## WC-type RuB
SCAN+rVV10 results
unit cell volume (Z = 1): 19.87 Å³

## Sn4GeSi4C3 (Cm)
MACE-MPA-0 (machine-learned potential) results
remark: doubtful: it relaxed to a cell whose proportions differ from the given one's by over 8%
cell volume: 457.9 Å³
number of formula units Z: 2

## SrZn2Cl6 (C2/m, No. 12)
r2SCAN+D4 results
unit cell volume: 492.1 Å³
number of formula units Z: 2

## Ni3Sb2PBr (C2, No. 5)
PBEsol results
unit cell volume: 480.5 Å³
number of atoms in the cell: 28

## Ga2AlAs3 (C2221, No. 20)
r2SCAN results
unit cell volume: 547.2 Å³
number of atoms in the cell: 24

## Rb6HgS4 (P63mc, No. 186)
r2SCAN+rVV10 results
unit-cell volume (Z = 2): 730.0 Å³

## BiSbSeTe2 (P21/m, No. 11)
PET-OMAD-S+D3(BJ) (machine-learned potential) results
conventional cell volume: 289.2 Å³
number of formula units Z: 2

## GeSiC3 (Imm2, No. 44)
r2SCAN results
cell volume V (Z = 4): 199.1 Å³